Calculated properties

1. gamma-LiBO$_2$, vacancy on the Li sublattice: r2SCAN with HSE06 band edges transition level above valence band (0/-1) 1.97 eV, transition level below conduction band (0/-1) 7.24 eV
2. orthorhombic Pd(IO$_3$)$_2$ (No. 61), Cu interstitial: r2SCAN+rVV10 with HSE06 band edges transition level above valence band (+2/+1) 0.72 eV, transition level below conduction band (+2/+1) 2.14 eV, transition level above valence band (+1/0) 2.00 eV, transition level below conduction band (+1/0) 0.86 eV